DFT results

compound, symmetry, method, remark, magnetic moment [μB/formula unit]
K3Sn2HO3, P-3m1, vdW-DF3-opt2, -, 0.00
Li2ZnGaAlS5, C222, r²SCAN+rVV10, -, 0.00
orthorhombic Y2ZnTe4, #62, DFT-HSE06, -, 0.00
rhombohedral DyFeBr, #166, DFT-r2SCAN, 4f moments left out; the magnetic order is undecided, 1.17